DFT results

1. NbCoAuZn [No. 99]: r2SCAN average partial charge on niobium by Bader partitioning 0.94 e, average partial charge on cobalt by Bader partitioning -0.46 e, average partial charge on gold by Bader partitioning -0.74 e, average partial charge on zinc by Bader partitioning 0.26 e
2. CeNiSn [No. 194]: r2SCAN Ni–Sn nearest-neighbor distance 2.61 angstrom, Ce–Ni nearest-neighbor distance 3.23 angstrom
3. C15H12CdN4O4 [P-1]: r2SCAN+rVV10 shifted to the HSE06 gap direct absorption onset at α = 1 μm⁻¹ 4.27 eV, calculated onset energy in excess of the band gap Eg 0.03 eV, direct absorption onset at α = 10 μm⁻¹ 4.89 eV, direct contribution to the absorption coefficient at 589 nm 0.00 per μm, maximum theoretical PV efficiency for a 0.5-micrometer-thick absorber (direct absorption only) 0.0 %
4. CaS3O10 [No. 14], nitrogen at the oxygen position (N_O), at (0.18, 0.65, 0.35) on a 4e lattice site: r2SCAN with HSE06 band edges transition level ε(+/0) measured from the VBM 0.24 eV, transition level ε(+/0) measured down from the CBM 7.04 eV, transition level ε(0/−) measured from the VBM 2.30 eV, transition level ε(0/−) measured down from the CBM 4.98 eV